DFT results

Mg(OH)Br (P6$_{3}$mc) by PBE => magnetic moment 0.00 μB/formula unit
Ni$_2$Mn$_3$Y (Cmmm, #65) by r²SCAN => magnetic moment 0.00 μB/formula unit
NdP$_{5}$ (P2$_{1}$/m) by N12 (remark: other calculations of this phase find no net moment) => magnetic moment 3.16 μB/formula unit
LiMnP (P4/nmm) by HSE06 => magnetic moment 0.00 μB/formula unit
Gd$_{2}$Pd$_{6}$In (P$\bar{3}$m1) by r²SCAN (remark: another spin order may be lower) => magnetic moment 14.39 μB/formula unit
W$_{3}$Sn (P4/nmm) by r²SCAN => magnetic moment 0.00 μB/formula unit
MgSn$_{2}$Te$_{4}$ (R$\bar{3}$m) by r²SCAN+rVV10 => magnetic moment 0.00 μB/formula unit
Cu$_{16}$Mg$_{8}$GeSi$_{8}$Se$_{23}$S$_{8}$ (Cm) by r²SCANh (remark: the magnetic order is undecided) => magnetic moment 2.00 μB/formula unit
monoclinic CoV$_{2}$O$_{6}$ by r²SCAN (remark: the magnetic order is undecided) => magnetic moment 0.00 μB/formula unit
Mg$_{4}$Ti$_{3}$O$_{10}$ (Pbca) by HSE06 => magnetic moment 0.00 μB/formula unit
TaCoCu$_{2}$Al$_{4}$ (P4/mmm) by r²SCAN (remark: another spin order may be lower) => magnetic moment 1.71 μB/formula unit
Cd$_{4}$Te$_{3}$Se (Pmm2) by r²SCAN+rVV10 => magnetic moment 0.00 μB/formula unit
BaZr$_{2}$S$_{4}$ (I4/mmm) by r²SCAN+rVV10 => magnetic moment 0.00 μB/formula unit
monoclinic CrS by B3LYP (remark: in its own antiferromagnetic order) => magnetic moment 0.00 μB/formula unit
NdVO$_{3}$ (Pnma) by r²SCAN+U+rVV10 (remark: 4f moments left out) => magnetic moment 0.00 μB/formula unit
Sc$_{2}$IrCo (Fm$\bar{3}$m) by vdW-DF-cx => magnetic moment 0.20 μB/formula unit